Computed values

tetragonal LaMnGe$_3$ [No. 107] by r²SCAN → lanthanum 5d occupation number per atom 2.1, centroid of the occupied La 5d PDOS (E$_F$ = 0) -2.98 eV, lanthanum 4f occupation number per atom 0.2, centroid of the occupied La 4f PDOS (E$_F$ = 0) -1.57 eV, manganese 3d occupation number per atom 5.8, centroid of the occupied Mn 3d PDOS (E$_F$ = 0) -2.52 eV
Y3Ag4Ga2 [C2/m] by r²SCAN → yttrium 4d occupation number per atom 2.0, centroid of the occupied Y 4d PDOS (E$_F$ = 0) -2.15 eV, silver 4d occupation number per atom 9.7, centroid of the occupied Ag 4d PDOS (E$_F$ = 0) -5.15 eV, gallium 4s occupation number per atom 1.3, centroid of the occupied Ga 4s PDOS (E$_F$ = 0) -6.44 eV
Ba2Au2In [Cmmm] by r²SCAN → barium 5p occupation number per atom 6.0, centroid of the occupied Ba 5p PDOS (E$_F$ = 0) -14.03 eV, gold 5d occupation number per atom 9.8, centroid of the occupied Au 5d PDOS (E$_F$ = 0) -4.61 eV, indium 5s occupation number per atom 1.7, centroid of the occupied In 5s PDOS (E$_F$ = 0) -5.10 eV
Ba3Fe3NbSi2O14 [P321] by r2SCAN+U → barium 5p occupation number per atom 5.9, mean energy of the filled barium 5p states measured from the valence band edge -10.23 eV, iron 3d occupation number per atom 5.7, mean energy of the filled iron 3d states measured from the valence band edge -5.16 eV, niobium 4d occupation number per atom 2.5, mean energy of the filled niobium 4d states measured from the valence band edge -3.45 eV
BaRh2Ga2 [Fddd] by r²SCAN → gallium 4p occupation number per atom 2.1, centroid of the occupied Ga 4p PDOS (E$_F$ = 0) -2.55 eV
tetragonal Cs$_2$CuAuH$_6$ [No. 139] by r²SCAN → hydrogen 1s occupation number per atom 1.4, mean energy of the filled hydrogen 1s states measured from the valence band edge -3.22 eV
hexagonal ErZnIn [No. 194] by r²SCAN → erbium 5d occupation number per atom 2.3, centroid of the occupied Er 5d PDOS (E$_F$ = 0) -2.07 eV, zinc 3d occupation number per atom 9.9, centroid of the occupied Zn 3d PDOS (E$_F$ = 0) -7.47 eV, indium 5s occupation number per atom 1.2, centroid of the occupied In 5s PDOS (E$_F$ = 0) -6.12 eV
monoclinic La$_3$CuGa [No. 11] by r²SCAN → gallium 4s occupation number per atom 1.2, centroid of the occupied Ga 4s PDOS (E$_F$ = 0) -6.05 eV, gallium 4p occupation number per atom 2.1, centroid of the occupied Ga 4p PDOS (E$_F$ = 0) -1.49 eV